DFT results

Compound; Space group; Functional; Remark; Result
LiAgF4; Pmna; DFT (r2SCAN); -; net moment 0.00 μB/formula unit
CuGa3S5; C2; DFT (r2SCAN); -; magnetic moment 0.00 μB per formula unit
Nb5Co; Cmmm; DFT (r2SCAN); -; net moment per formula unit 0.00 μB
TlCdCl3; Pm-3m; r2SCAN+rVV10; -; magnetic moment 0.00 μB per formula unit
CsKMnH6; F-43m; SCAN; another spin order may be lower; total magnetic moment per formula unit 3.00 Bohr magnetons
Sc2CoGe2; C2/m; DFT (r2SCAN); -; net moment per formula unit 0.00 μB
Li4Ni3Fe3W2O16; Cm; r2SCAN+U; -; total spin moment 4.00 μB per formula unit
La2ScGaO6; P21/c; hybrid DFT (HSE06); -; total magnetic moment per formula unit 0.00 μB
CaMg2Bi2; R-3m; HSE06+D3; -; total spin moment 0.00 μB/formula unit
CePt2Zn3; P6/mmm; PBEsol+SOC; -; net magnetic moment 0.30 μB per formula unit
CrCl2; Pnnm; BEEF-vdW; in its own antiferromagnetic order; total magnetic moment 0.00 μB/formula unit
KNaB2O4; C2; DFT (r2SCAN); -; magnetic moment 0.00 μB/formula unit